crystal, symmetry, method, cell volume [Å³], number of atoms in the cell
Cs2Ni2PdSe4, "C2/m, #12", PBE, 529.6, 18